DFT results

Compound; Symmetry; Method; Remark; Highest-frequency Γ mode without LO–TO splitting [cm^-1]
MgS2Sn; #186; DFT-LDA; without LO-TO splitting; 402
Ba2LuO6P; #225; r2SCAN meta-GGA; without LO-TO splitting; 758